Calculated properties

PBEsol run on Cr6SnSi (#143) finished: conventional cell volume = 293.1 Å³, number of formula units Z = 3
r2SCAN run on Ga2AlN2As (#44) finished: conventional cell volume (Z = 2) = 172.6 Å³, volume per atom = 14.38 Å³
PET-OMAD-S (machine-learned potential) run on Pb3Ge5 (#6) finished: conventional cell volume (Z = 1) = 225.9 Å³, volume per atom = 28.24 Å³
optB88-vdW run on KMnTe2 (#119) finished: conventional cell volume (8 atoms) = 260.3 Å³
PBEsol run on Ti3GeC2 MAX phase finished: conventional cell volume (Z = 2) = 144.0 Å³
r2SCAN run on K2LiZnF6 (Fm-3m) finished: conventional cell volume (Z = 4) = 501.2 Å³
r2SCAN run on PbMgSSe (#166) finished: conventional cell volume (hexagonal axes) = 561.2 Å³, number of formula units Z = 6
r2SCAN run on Ti3Sn (Cmcm) finished: conventional cell volume = 284.8 Å³, number of atoms in the cell = 16
r2SCAN run on Nb3RhIr2 (#123) finished: conventional cell volume (Z = 1) = 94.62 Å³
PBE run on τ-manganese aluminum (#123) finished: conventional cell volume (2 atoms) = 26.44 Å³, volume per atom = 13.22 Å³
r2SCAN+rVV10 run on LaInBiSb (C2/m) finished: conventional cell volume = 486.1 Å³, number of atoms in the cell = 16
r2SCAN+rVV10 run on SrHf2O4F2 (#60) finished: conventional cell volume (36 atoms) = 495.0 Å³